Simulation summary

Crystal; Space group; Theory; Density of states at the Fermi energy [per eV per atom]
NdIrSi; P213; r²SCAN; 0.26
Mg₄NiAu₂; No. 166; r²SCAN; 0.35